First-principles data

SnTl2Te5 [I4/mcm] | r2SCAN+rVV10 | sunlight absorbed by an opaque piece: 54 % | daylight through a 10 nm film: 27 % | width of hyperbolic range: 0.00 eV | mean interband ε2 from 800 to 2500 nm: 13
bytízite (Cu3SbSe3), Mg_Cu defect, site 8d at 0.1 0.05 0.23, in the growth that favours it most | r2SCAN with HSE06 band edges | formation energy with Fermi level at valence band top (charge +1): 0.33 eV | formation energy with Fermi level at valence band top (charge -1): 2.62 eV
GaAuZnS3 [P1] | r2SCAN+rVV10 | shear modulus: 22 GPa | Young's modulus: 58 GPa
MAX-phase GaTi2N, -0.8% uniaxial strain along [1-100] | HSE06 | calculated band gap: 0.00 eV